{"formula": "Y4PtAg3", "sg": "Im-3m", "xc": "r²SCAN", "phonon-limited resistivity at 300 K along the best direction in r2SCAN [μΩ cm]": 21.60, "ratio of the highest to the lowest resistivity by direction in r2SCAN": 1.00, "phonon-limited resistivity at 77 K by Ziman's formula in r2SCAN [μΩ cm]": 4.75, "rise of the phonon-limited resistivity with temperature at 300 K in r2SCAN [% per K]": 0.342, "Drude lifetime of the electrons at 300 K in r2SCAN [fs]": 9.0, "plasma energy in r2SCAN [eV]": 5.02}